Compound & Space group & Case & Method & net magnetic moment μ [μ_B/atom] \\
\hline
Ta3NbFe4Co4Ga4 & P-43m & - & BEEF-vdW & 0.25 \\
Sc3InS & Pnma & - & DFT (r2SCAN) & 0.00 \\
CsKCuBr$_{4}$ & P2$_{1}$/m & - & r2SCAN+U+rVV10 & 0.00 \\
MnAlCr4S8 & F-43m & - & DFT (r2SCAN) & 0.57 \\
MnPdSb4 & P2/m & spins up-down-up-down & WC & 0.00 \\
SrTiO$_{3}$ & R$\bar{3}$ & - & r2SCAN+U+rVV10 & 0.00 \\
FeRhCoSi & F$\bar{4}$3m & uniaxial strain ε = +1% along [001] & DFT (PBEsol) & 1.18 \\
BaSr2Ti2VN6 & P21/m & - & DFT (PBEsol) & 0.00 \\
BaVP & P4/nmm & - & r2SCAN+rVV10 & 0.00 \\
Sc$_{3}$CoAs$_{2}$ & Pnma & - & DFT (r2SCAN) & 0.00 \\
ZrTi$_{2}$O$_{6}$ & P1 & - & r2SCAN+U & 0.00 \\
TiSnO$_{4}$ & I4$_{1}$md & - & r2SCAN+rVV10 & 0.00 \\